We ran DFT-r2SCAN on Ta5Mo4Mn (P4/mmm, No. 123) and found that its magnetic moment is 0.00 μB/formula unit. When In2Ge3Sb2 (Pmn21) is calculated with r2SCAN+rVV10, the magnetic moment is 0.00 μB/formula unit.